Simulation summary

We ran PBE+D3(BJ) on ordered MoSe1.5Te0.5 (#156) (under biaxial strain of -1.6% in the (0001) plane) (remark: doubtful) and found that its low-frequency dielectric constant is 16.6.
When WGaCs3O6 (#36) is calculated with DFT-r2SCAN, the low-frequency dielectric constant is 8.1.